- Pb3Sn2Se4Te (space group R3m): GGA-PBEsol volume of the unit cell (hexagonal axes) 854.3 Å³, number of formula units Z 3
- MoP2 (space group Cmc21): HSE volume of the unit cell (Z = 4) 172.7 Å³